Computed values

Within r2SCAN, As1 P1 Si1 Zn1 [Cc] is found to have a static ε$_r$ of 12.
B2 Ba1 Se6 Si1 [P1] was studied in r2SCAN, where its static ε$_r$ equals 11.
F6 Na2 Ti1 [P$\bar{3}$1m] was studied in PBEsol, where its static ε$_r$ equals 7.
orthorhombic Li$_4$SnS$_4$ was studied in r2SCAN, where its static ε$_r$ equals 10.
Within PBEsol, K3 Sc3 Se1 Te5 [Cm] is found to have a static ε$_r$ of 16.
Experiment gives GaTe (C2/m) a static permittivity of 10.6 (in the basal plane). monoclinic GaTe [C2/m] was studied in r2SCAN and r2SCAN+rVV10, where its static ε$_r$ equals 11.
Within r2SCANh, Hg1 Se3 Zn2 [Cc] is found to have a static ε$_r$ of 12.
Within r2SCAN, ordered MgSn$_{0.5}$Ge$_{0.5}$P$_2$ [I$\bar{4}$] is found to have a static ε$_r$ of 11.
Within PBEsol, Ga1 O6 Y3 [R3] is found to have a static ε$_r$ of 17.
Within r2SCAN, Cd1 O6 Rb2 Se2 [R$\bar{3}$m] is found to have a static ε$_r$ of 8.
Ge1 La2 Mo1 O8 [I$\bar{4}$] was studied in r2SCAN, where its static ε$_r$ equals 16.
Within LDA, Ta3NbCo4Ge4 [P-43m] is found to have a static ε$_r$ of 30.